Within BEEF-vdW, LaPd2Au2Ag [No. 44] is found to have a unit cell volume (Z = 2) of 244.7 Å³ and a volume per atom of 20.39 Å³. Ba2Sr2AsBiO [No. 44] was studied in HISS, where its unit cell volume equals 457.0 Å³ and its number of atoms in the cell equals 14. Within PBE, SrAl2PbO6 [No. 123] is found to have a volume of the unit cell (Z = 1) of 111.7 Å³. Within PBEsol, A-type Lu2O3 [P-3m1] is found to have a volume of the conventional unit cell of 62.73 Å³ and a number of formula units Z of 1. HgZnO2 [P3m1] was studied in PET-OMAD-S (machine-learned potential), where its volume of the conventional unit cell equals 56.49 Å³ and its number of atoms in the cell equals 4. Within r2SCAN, Na3CuO2 [No. 72] is found to have a volume of the unit cell of 322.6 Å³, a number of formula units Z of 4 and a volume per atom of 13.44 Å³. Within PBEsol, Ca4Mg2CoRh3 [C2] is found to have a volume of the conventional unit cell (20 atoms) of 415.0 Å³. Within r2SCAN, KNaZnO2 [C2/m] is found to have a unit-cell volume of 296.4 Å³ and a number of atoms in the cell of 20. Co2Ga3 [P-3m1] was studied in HSE06, where its cell volume equals 66.50 Å³, its number of formula units Z equals 1 and its volume per atom equals 13.30 Å³. Within CHGNet 0.3.0 (machine-learned potential), gamma-Ca2SiO4 [Pnma] is found to have a volume of the conventional unit cell (Z = 4) of 395.7 Å³ and a volume per atom of 14.13 Å³. Within r2SCAN+U, MnWO3F3 [P1] is found to have a cell volume of 104.7 Å³ and a number of formula units Z of 1. fcc Sr was studied in BLYP, where its cell volume (4 atoms) equals 224.4 Å³. Mg4Cd3O7 [No. 166] was studied in PBE, where its unit-cell volume (hexagonal axes, Z = 3) equals 474.7 Å³. face-centered cubic Pt was studied in GFN1-xTB (tight binding), where its volume of the unit cell (4 atoms) equals 69.11 Å³. Ti4Ir2Co4NiPtAl4 [No. 121] was studied in PET-OMat-S (machine-learned potential), where its volume of the unit cell (32 atoms) equals 431.4 Å³ and its volume per atom equals 13.48 Å³. Within AM05, LiAg2NbSe4 [P-42m] is found to have a conventional cell volume (8 atoms) of 234.8 Å³.